Calculated properties

According to PBEsol, ordered Ge0.875Si0.125 (Cm, no. 8) (under +4.5% shear between [100] and [010]) (remark: without LO-TO splitting) has a maximum zone-center phonon frequency (no LO-TO splitting) of 381 cm-1. At the r²SCAN+rVV10 level, SrGeAs2 (I-42d, no. 122) (remark: has imaginary modes; without LO-TO splitting) shows a maximum zone-center phonon frequency (no LO-TO splitting) of 282 cm-1. At the r2SCAN level, rock-salt TmN (remark: without LO-TO splitting) shows a maximum zone-center phonon frequency (no LO-TO splitting) of 205 cm-1. At the r²SCAN+D3(BJ) level, TiGeSi2O8 (Immm, no. 71) ((001) biaxial strain, ε = -0.8%) (remark: without LO-TO splitting) shows a maximum zone-center phonon frequency (no LO-TO splitting) of 930 cm-1. According to r2SCAN, PdV2 (P4/nmm, no. 129) (remark: without LO-TO splitting) has a maximum zone-center phonon frequency (no LO-TO splitting) of 333 cm-1. At the PBEsol level, HgRb2F6 (Fm-3m, no. 225) (remark: without LO-TO splitting) shows a maximum zone-center phonon frequency (no LO-TO splitting) of 461 cm-1. According to r2SCAN, Ir2Bi2O7 pyrochlore (remark: has imaginary modes; without LO-TO splitting) has a maximum zone-center phonon frequency (no LO-TO splitting) of 654 cm-1. At the PBEsol level, Cr2ZrSiC4 (P3m1, no. 156) (remark: without LO-TO splitting) shows a maximum zone-center phonon frequency (no LO-TO splitting) of 701 cm-1.